First-principles data

According to r²SCAN, CsPO3 (space group P21/c) has an electron effective mass m* of 0.46 m₀.

At the HSE06 level, IrSbTe (space group P2₁3, cubic) (remark: doubtful: two programs disagree under PBEsol) shows an electron effective mass m* of 0.84 m₀.